[r2SCAN+rVV10] C5H3Ag2N2O5V [P-1]: electron effective mass along the a axis = 3.2 m_0
[r2SCAN meta-GGA] trigonal CaMn2P2 [P-3m1, No. 164]: me* in the ab plane = 0.57 m_0, electron effective mass along c = 6.1 m_0
[r2SCAN+rVV10] triclinic C10H8N14Zn [P-1, No. 2]: me* at 8° from [01−1] = 9.4 m_0, effective mass of electrons at an angle of 12° to the crystallographic a axis = 13 m_0, effective electron mass at 23° to the b* axis = 22 m_0
[r2SCAN+U+rVV10] CrSn3Br2Cl6 [C2/m]: electron mass parallel to the b-axis = 1.1 m_0, electron effective mass at 16° from the c axis = 1.6 m_0, effective mass of electrons at an angle of 16° to the normal of the (100) plane = 3.5 m_0
[r2SCAN+U] orthorhombic B2MnO5Sr [Pbca, No. 61]: electron effective mass along c = 0.47 m_0, electron effective mass along the a axis = 0.50 m_0, electron mass parallel to the b-axis = 0.60 m_0
[r2SCAN+U] monoclinic Ac2CeK3O6 [C2/m, No. 12]: effective mass of electrons at an angle of 5° to the normal of the (100) plane = 0.47 m_0, effective mass of electrons in the plane perpendicular to that direction = 0.48 m_0
[r2SCAN meta-GGA] melilite-type Na2O7V2Zn: me* in the ab plane = 15 m_0, electron effective mass along c = 20 m_0
[r2SCAN+rVV10] monoclinic AgSe4Tl2U [P2/m, No. 10]: electron mass parallel to the b-axis = 2.6 m_0, me* at 2° from [10−1] = 3.5 m_0, me* at 13° from [101] = 8.8 m_0
[r2SCAN+rVV10] monoclinic C12H22O2 [P21, No. 4]: electron mass parallel to the b-axis = 1.4 m_0, electron effective mass along the a axis = 3.9 m_0
[r2SCAN+rVV10] rhombohedral BiBr6KTl2 [R3, No. 146]: me* in the ab plane = 1.6 m_0, electron effective mass along c = 1.6 m_0
[r2SCAN+U+rVV10] NaLi2MnBr6 [P1]: me* at 4° from [110] = 1.2 m_0, me* at 12° from [10−1] = 3.9 m_0, me* at 26° from [1−11] = 32 m_0
[r2SCAN meta-GGA] Zr(AsO4)F [C2/m]: me* at 5° from [10−1] = 1.3 m_0, me* at 14° from [101] = 1.9 m_0, electron mass parallel to the b-axis = 2.6 m_0
[r2SCAN+U] monoclinic CoKO4Sn [P2/m, No. 10]: electron effective mass along the a axis = 0.97 m_0, electron mass parallel to the b-axis = 1.5 m_0, electron effective mass along c = 13 m_0
[r2SCAN+rVV10] triclinic C6H4BF3O2 [P-1, No. 2]: me* at 15° from [1−10] = 1.8 m_0, me* at 9° from [110] = 2.2 m_0, electron effective mass at 16° from the normal to the ab plane = 3.5 m_0
[r2SCAN+U] tetragonal Ca2CoO7Si2 [P-421m, No. 113]: me* in the ab plane = 0.48 m_0, electron effective mass along c = 0.55 m_0
[r2SCAN meta-GGA] triclinic ordered Sr0.5Ca0.5AlSiN3 [P1, No. 1]: electron effective mass at 25° from the normal to the ab plane = 1.0 m_0, effective mass of electrons at an angle of 9° to the crystallographic a axis = 1.9 m_0, electron effective mass at 23° from the b axis = 5.2 m_0
[r2SCAN meta-GGA] tetragonal CaO7Rb2Ta2 [I4/mmm, No. 139]: me* in the ab plane = 0.32 m_0
[r2SCAN meta-GGA] orthorhombic BrCCe2N3 [Cmmm, No. 65]: electron mass parallel to the b-axis = 0.92 m_0, electron effective mass along c = 1.2 m_0, electron effective mass along the a axis = 1.5 m_0
[r2SCAN+rVV10] monoclinic ordered BaTe0.75S0.25 [P2/c, No. 13]: me* at 4° from [101] = 0.39 m_0, electron mass parallel to the b-axis = 0.40 m_0, me* at 4° from [10−1] = 0.43 m_0
[r2SCAN meta-GGA] trigonal Ba4O12PtTi3 [P3m1, No. 156]: me* in the ab plane = 2.0 m_0
[r2SCAN meta-GGA] Rb3Ta3O6(BO3)2 [P-62m]: me* in the ab plane = 0.86 m_0, electron effective mass along c = 0.39 m_0
[r2SCAN meta-GGA] monoclinic CsO3RbTi [C2/c, No. 15]: effective electron mass along c* = 7.6 m_0, electron effective mass along the a axis = 20 m_0, electron mass parallel to the b-axis = 42 m_0
[r2SCAN meta-GGA] rhombohedral O6Pb2SbTm [R-3, No. 148]: me* in the ab plane = 0.46 m_0, electron effective mass along c = 0.37 m_0
[r2SCAN meta-GGA] trigonal Cr2CsO8Pr [P-3m1, No. 164]: me* in the ab plane = 1.5 m_0, electron effective mass along c = 4.8 m_0
[r2SCAN meta-GGA] Sr3GaN3 [P63/m]: me* in the ab plane = 0.20 m_0, electron effective mass along c = 0.43 m_0
[r2SCAN+rVV10] triclinic C12H12F3NO3S [P1, No. 1]: electron effective mass along the a axis = 2.9 m_0
[r2SCAN+rVV10] monoclinic CuInMnSe3 [Cm, No. 8]: electron mass parallel to the b-axis = 0.15 m_0, me* at 20° from [10−1] = 0.16 m_0, effective mass of electrons at an angle of 27° to the normal of the (100) plane = 0.19 m_0
[r2SCAN+rVV10] KTl2VO4 [Pmn21]: electron effective mass along the a axis = 0.60 m_0, electron effective mass along c = 0.79 m_0, electron mass parallel to the b-axis = 2.0 m_0
[r2SCAN meta-GGA] KNa3MoO5 [C2/m]: electron effective mass along the a axis = 2.3 m_0, electron mass parallel to the b-axis = 13 m_0
[r2SCAN+rVV10] triclinic C18H17ClN2O2 [P-1, No. 2]: me* at 18° from [011] = 4.7 m_0, me* at 10° from [101] = 25 m_0, me* at 26° from [110] = 37 m_0
[r2SCAN+U] orthorhombic MgNiO6Pt2 [Cmmm, No. 65]: electron effective mass along c = 1.3 m_0, electron mass parallel to the b-axis = 1.7 m_0, electron effective mass along the a axis = 5.1 m_0
[r2SCAN meta-GGA] tetragonal CrCs2H5 [P4/mmm, No. 123]: me* in the ab plane = 4.6 m_0, electron effective mass along c = 0.42 m_0